Computed values

1. Cs3KSc2In2O8 (space group C2/m, no. 12): hybrid DFT (HSE06) formation energy referenced to the P2/m phases of K2ScInO4 and Cs2ScInO4 14.51 meV/atom